DFT results

CrMgRbCl₆ (No. 149); r²SCAN+U+rVV10; field gradient Vzz (Rb) -4.04 ×10²¹ V/m²; field gradient's asymmetry (Rb) 0.00; quadrupole coupling size (Rb) 13.1 MHz; highest NQR line (Rb) 6.53 MHz; field gradient Vzz (Mg) 0.20 ×10²¹ V/m²; field gradient's asymmetry (Mg) 0.00
Pt₉MnHf₂ (No. 123); r2SCAN (remark: metallic, and in good metals electrons carry most of the heat); bulk over shear modulus 2.41; longitudinal sound speed 4.42 km/s; transverse sound speed 2.29 km/s; mean sound speed 2.56 km/s; Debye temperature 304 K; minimum lattice thermal conductivity 0.80 W/(m K)
Be2Sn2AsP3 (C2); r2SCAN; volume 20.5 Å³/atom
DySmCF₂ (No. 156); r2SCAN; formation energy -2.67 eV/atom
UFe6Ge6 (P6/mmm); HSE12 (remark: doubtful: the result may owe much to the strain of another method's geometry); density of states within about 0.4 eV of the Fermi level 0.198 states/eV per atom; spin polarisation near the Fermi level -14.10 %
PuAgCsCl₆ (No. 163); r²SCAN+rVV10; sizes of spin moments (with spin-orbit coupling, Pu) 3.68 μB; net spin moment (with spin-orbit coupling) 3.84 μB per formula unit
GaGe₃Cl₇ (No. 12); r²SCAN+rVV10; energy above hull 217 meV/atom; cohesive energy 3.02 eV/atom; density 3.39 g/cm³
Ir₃Ni₇ (No. 12); r²SCAN + spin-orbit coupling; magnetic anisotropy constant 12.4 MJ/m³; magnetic anisotropy energy 0.92 meV per magnetic atom; magnetic anisotropy field 39 T; magnetic hardness parameter 4.96; bound on the energy product 127 kJ/m³; spin magnetisation 0.80 T
Cu₅Ni₅Y₂ (No. 47); r2SCAN; absorption of a small sphere in water (400 to 700 nm) 18 μm²/μm³; absorption of a small sphere in water (700 to 1350 nm) 3.8 μm²/μm³
ZnSc₈ (No. 139); r2SCAN; magnetic moment 0.32 μB/atom
orthorhombic Ru₅Si₃(010)/rhombohedral MgTiO₃(01-12) contact; r²SCAN+rVV10 with HSE06 band edges (remark: this method failed a lab check: a barrier's change between two metals on one substrate); electron barrier 1.87 eV; hole barrier 3.40 eV
interface between RuAl(110) and YAlO₃(100) (orthorhombic perovskite type); r²SCAN+rVV10 (remark: this method failed a lab check: a work of adhesion's change between two substrates); work of separation 1.51 J/m²; work of adhesion (at most twice the metal's surface energy) 1.51 J/m²; contact angle 116 degrees
SnSiP₃ (No. 62); r2SCAN; mean phonon frequency (Sn) 99 cm-1; mean phonon frequency (Si) 327 cm-1; mean phonon frequency (P) 272 cm-1
Ge₂₆Se₁₈Te₅₆ glass; r²SCAN+rVV10 (remark: a learned potential made the glass); density 5.149 g/cm³; Young's modulus 19.055 GPa; mean coordination 2.577; mean bond length 2.611 Å; formation energy 0.001 eV/atom
Ca2GaGeAs (P21/m); r²SCAN+rVV10; nearest neighbours (Ga–As) 2.36 Å; nearest neighbours (Ga–Ge) 2.48 Å; nearest neighbours (Ca–As) 2.86 Å
SnAlAuTe₄ (No. 82), temperature: 600, bands: hse06, carriers: holes, doping: 19; strained cells' levels (r²SCAN, without spin-orbit coupling); holes' deformation potential 3.0 eV
Al₄Y (No. 74); r2SCAN; interband ε2 (0.5 eV) 83; interband ε2 (0.75 eV) 61; interband ε2 (1 eV) 51; interband ε2 (1.25 eV) 45; interband ε2 (1.5 eV) 43; interband ε2 (2 eV) 37
SnVS₂Se₂ (No. 6); rev-vdW-DF2; volume 21.9 Å³/atom
Ga₃Ru₂Sr (No. 63); r2SCAN; field gradient Vzz (Sr) -6.30 ×10²¹ V/m²; field gradient's asymmetry (Sr) 0.84; quadrupole coupling size (Sr) 46.5 MHz; highest NQR line (Sr) 7.28 MHz; field gradient Vzz (Ru) -10.2 ×10²¹ V/m²; field gradient's asymmetry (Ru) 0.13
PdCuHf₂ (No. 225); PBEsol; formation energy -0.34 eV/atom
Cd7S2Te5 (R3m); Stillinger-Weber (force field); volume 31.2 Å³/atom
Fe₄VZr₅ (No. 123); r2SCAN (remark: metallic, and in good metals electrons carry most of the heat); bulk over shear modulus 2.12; longitudinal sound speed 5.02 km/s; transverse sound speed 2.70 km/s; mean sound speed 3.02 km/s; Debye temperature 350 K; minimum lattice thermal conductivity 0.88 W/(m K)
L21 InTiNi₂; r2SCAN; resistivity rise at 300 K 0.35 % per K; resistivity at 77 K 11 μΩ cm; resistivity of 8nm wire along best of three axes at 300 K 63 μΩ cm; current weighted mean free path at 300 K 2.1 nm; Drude lifetime at 300 K 5.7 fs; electronic thermal conductivity by Wiedemann Franz at 300 K 13 W/(m K)
IrNi₂Fe (No. 123); r2SCAN; calculated band gap with spin-orbit coupling 0.00 eV